DFT results

1. monoclinic HfO2 (P21/c), Ti on Hf's site next to interstitial Li: hybrid DFT (HSE06) association energy (Ti_Hf⁺ + Liᵢ⁺ -> (Ti_Hf–Liᵢ)²⁺, energy released on pairing) 0.34 eV, association energy (Ti_Hf⁰ + Liᵢ⁺ -> (Ti_Hf–Liᵢ)⁺, energy released on pairing) 0.40 eV, association energy (Ti_Hf⁻ + Liᵢ⁺ -> (Ti_Hf–Liᵢ)⁰, energy released on pairing) 0.78 eV, association energy (Ti_Hf²⁻ + Liᵢ⁺ -> (Ti_Hf–Liᵢ)⁻, energy released on pairing) 1.20 eV
2. wurtzite GaN, pair made of a H interstitial and a H interstitial: DFT (r2SCAN) association energy (Hᵢ⁺ + Hᵢ⁺ -> (Hᵢ–Hᵢ)²⁺, energy released on pairing) -0.29 eV, association energy (Hᵢ⁻ + Hᵢ⁺ -> (Hᵢ–Hᵢ)⁰, energy released on pairing) 1.77 eV
3. InGaZnO₄ (P2/m), pair made of a missing In atom and a W substitutional on In, atomically ordered alloy: DFT (r2SCAN) association energy (W_In²⁺ + V_In³⁻ -> (W_In–V_In)⁻, energy released on pairing) 2.84 eV
4. hexagonal La₂O₃ (P3̄m1), pair made of a N substitutional on O and a Ge substitutional on La: hybrid DFT (HSE06) (remark: the host may rearrange around N_O(+2)) association energy (Ge_La⁺ + N_O²⁺ -> (Ge_La–N_O)³⁺, energy released on pairing) 0.82 eV